DFT results

Crystal  Symmetry  System  Functional  Remark  Result
C19H14Cl2O3  P2_1, monoclinic  -  r2SCAN+rVV10  -  convex hull distance ΔE_hull 235 meV per atom; cohesive energy Ec 5.17 eV per atom; density ρ 1.51 g/cm3
TaW2Al5  P4/mmm  -  EAM (force field)  doubtful: it relaxed to a cell whose proportions differ from the given one's by over 8%  C11 128.8 GPa; C12 157.8 GPa; C13 97.52 GPa; C33 143.5 GPa; C44 38.64 GPa
RbAuC2  P4/mmm  -4.5% uniaxial strain along [001], other dimensions held  vdW-DF-cx  -  strain energy per atom 75.68 meV per atom; uniaxial tensile stress (negative in compression) -22.70 GPa
AgCuCdSnSeS3  P1, triclinic  -  PET-OMat-S (machine-learned potential)  -  bulk elastic modulus 54 GPa
InPS2Se2  C2  -  r²SCAN  -  electron band mass 0.87 mₑ
HfZr3TiO10  R3m, rhombohedral  -  PBEsol  -  enthalpy of formation -3.41 eV per atom
CoPt3O6  Cmmm, orthorhombic  -  r2SCAN+U  -  max. phonon frequency 776 cm⁻¹; arithmetic mean of the phonon frequencies 395 cm⁻¹; Debye temperature from the first moment of the phonon density of states 758 K; largest phonon band gap 21 cm⁻¹; ZPVE 73.5 meV per atom; specific heat cv at 298 K 0.244 kJ/(kg K)
Nb2Rh2InSb  I-42d  -  r²SCAN  -  hole eff. mass (ab plane) 0.28 mₑ; hole effective mass along [001] 1.5 mₑ
P42/mbc SeO2(100) on R-3c Al2O3(11-23)  -  -  r2SCAN+rVV10  -  work of interfacial separation 0.56 J m⁻²; shortest interatomic distance across the interface 1.87 Å; potential step due to the interface dipole -1.58 eV
BaCaAlF7  P2/c, monoclinic  at 300 K  r²SCAN  -  κL,a 1.6 W/m·K; lattice thermal conductivity along [010] 1.5 W/m·K; lattice thermal conductivity κl in the c direction 1.4 W/m·K
Ta3Mo4  R3m, rhombohedral  -  rSCAN  doubtful: it includes the strain energy of another functional's geometry  ΔE relative to I4/mmm 58.80 meV per atom
Sr3InP3  Pnma, orthorhombic  -  r2SCAN+rVV10  -  electric field gradient Vzz at In -3.26 ×10²¹ V/m²; ηQ(In) 0.59; modulus of the indium nuclear quadrupole coupling e²Qq/h 60.9 MHz; maximum indium nuclear quadrupole resonance (NQR) frequency 9.87 MHz